Task: estimate the rev-vdW-DF2 result for (N4H4)(Cl2)2 (#2).
Answer: unit cell volume 180.6 Å³, number of atoms in the cell 12 and volume per atom 15.05 Å³

Task: estimate the r²SCAN result for La2Ni4InAl (#164).
Answer: volume of the conventional unit cell 154.7 Å³ and number of atoms in the cell 8